InIrTaLi in F-43m, #216 was studied in DFT-LDA, where its conventional cell volume (16 atoms) equals 242.2 Å³.
Within DFT (PBE), Cu<sub>2</sub>Pt in Fm-3m, #225 is found to have a unit cell volume (Z = 4) of 198.8 Å³.
InKSe<sub>2</sub> in I-42d, #122 was studied in r2SCAN meta-GGA, where its cell volume V equals 523.4 Å³, its number of formula units Z equals 4 and its volume per atom equals 32.71 Å³.
Cd<sub>3</sub>Cu<sub>2</sub>P<sub>10</sub> in R3m, #160 was studied in r2SCAN meta-GGA, where its unit cell volume (hexagonal axes) equals 869.8 Å³ and its number of atoms in the cell equals 45.
brookite TiO2 in Pbca was studied in rigid-ion Morse (force field), where its unit cell volume (Z = 8) equals 259.5 Å³.
Al<sub>4</sub>CuIr in R-3m, #166 was studied in MS0, where its unit cell volume (hexagonal axes) equals 293.2 Å³ and its number of atoms in the cell equals 18.
Within r2SCAN meta-GGA, AuPdW<sub>4</sub>Ta<sub>2</sub> in Pmma, #51 is found to have a unit cell volume of 261.9 Å³ and a number of atoms in the cell of 16.
FeN<sub>2</sub> in Pnnm, #58 was studied in DFT-LDA, where its unit cell volume equals 43.42 Å³, its number of formula units Z equals 2 and its volume per atom equals 7.237 Å³.
Mo<sub>2</sub>TiSi<sub>2</sub>Ge<sub>4</sub> in C2, #5 was studied in DFT (PBEsol), where its volume of the unit cell equals 260.4 Å³ and its number of formula units Z equals 2.
Within r2SCAN meta-GGA, Cu<sub>2</sub>CaTl<sub>3</sub>F<sub>9</sub> in P-3m1, #164 is found to have a unit cell volume of 222.3 Å³ and a number of formula units Z of 1.
Within r2SCAN meta-GGA, Al<sub>2</sub>Pd<sub>8</sub>Mg in Immm, #71 is found to have a cell volume (Z = 2) of 331.5 Å³.
KLaTi2O6 in P4/mmm was studied in MACE-MPA-0 (machine-learned potential), where its cell volume (Z = 1) equals 122.1 Å³.
GeSiS<sub>2</sub>Se<sub>2</sub> in C2, #5 was studied in DFT (PBEsol), where its cell volume V equals 292.7 Å³ and its number of formula units Z equals 2.
Within PET-OMat-S+D3(BJ) (machine-learned potential), Sn<sub>2</sub>ZrHfS<sub>4</sub>Se<sub>4</sub> in C2/m, #12 is found to have a unit cell volume of 570.6 Å³ and a number of formula units Z of 2.
Ir<sub>3</sub>RuTh<sub>2</sub>Si<sub>4</sub> in P-4m2, #115 was studied in r2SCAN meta-GGA, where its unit cell volume (10 atoms) equals 173.3 Å³.
Within DFT (PBE), SnAl<sub>2</sub>BaO<sub>6</sub> in P4/mmm, #123 is found to have a unit cell volume (10 atoms) of 110.5 Å³.
ordered Ga<sub>1.5</sub>Al<sub>0.5</sub>O<sub>3</sub> in Cm, #8 was studied in SevenNet-l3i5 (machine-learned potential), where its unit cell volume equals 211.2 Å³ and its number of atoms in the cell equals 20.
Within r2SCAN meta-GGA, Ir<sub>3</sub>Ru<sub>3</sub>Th<sub>2</sub>B<sub>4</sub> in P6/mmm, #191 is found to have a cell volume V (12 atoms) of 163.8 Å³.
Ta3Hg in Pm-3m was studied in PET-OMAD-S (machine-learned potential), where its volume of the conventional unit cell (Z = 1) equals 71.11 Å³ and its volume per atom equals 17.78 Å³.
YLiI<sub>4</sub> in C2/m, #12 was studied in rev-vdW-DF2, where its conventional cell volume (48 atoms) equals 1774 Å³.
Within EAM (force field), Cu<sub>5</sub>W in P6<sub>3</sub>22, #182 is found to have a unit cell volume of 150.1 Å³ and a number of atoms in the cell of 12.
Within HSE06 hybrid DFT, Co<sub>2</sub>B in I4/mcm, #140 is found to have a unit-cell volume (Z = 4) of 104.0 Å³.
Ag<sub>2</sub>GeS<sub>2</sub>Te in Imm2, #44 was studied in HSE06 hybrid DFT, where its volume of the unit cell (Z = 2) equals 306.7 Å³ and its volume per atom equals 25.56 Å³.
Within DFT (PBEsol), MoF<sub>5</sub> in C2/m, #12 (remark: it relaxed far from the starting structure) is found to have a cell volume (Z = 8) of 914.4 Å³ and a volume per atom of 19.05 Å³.
Within r2SCAN meta-GGA, InMgSi in P2<sub>1</sub>/c, #14 is found to have a unit cell volume (72 atoms) of 1588 Å³.
Within r2SCAN+D3(BJ)-ATM, TiS<sub>2</sub> in I4<sub>1</sub>/amd, #141 is found to have a unit cell volume (12 atoms) of 235.1 Å³.
Within DFT (PBEsol), Ti<sub>4</sub>C<sub>2</sub>AsP in P-6m2, #187 is found to have a unit-cell volume of 100.5 Å³ and a number of atoms in the cell of 8.
ScFeCo2 in Fm-3m was studied in r2SCAN meta-GGA, where its cell volume V (Z = 4) equals 212.3 Å³.
Within r2SCAN meta-GGA, Pb<sub>2</sub>NbO<sub>8</sub>Se<sub>2</sub>Cl in P2<sub>1</sub>, #4 is found to have a unit-cell volume of 469.6 Å³ and a number of atoms in the cell of 28.
scheelite-type WBaO<sub>4</sub> was studied in PET-OMAD-S (machine-learned potential), where its unit cell volume (24 atoms) equals 396.9 Å³ and its volume per atom equals 16.54 Å³.
Within MACE-MPA-0 (machine-learned potential), infinite-layer CuSrO<sub>2</sub> in P4/mmm, #123 is found to have a cell volume (Z = 1) of 54.36 Å³ and a volume per atom of 13.59 Å³.
Ru2O2BrF3 in C2 was studied in rev-vdW-DF2, where its cell volume V equals 244.6 Å³, its number of formula units Z equals 2 and its volume per atom equals 15.29 Å³.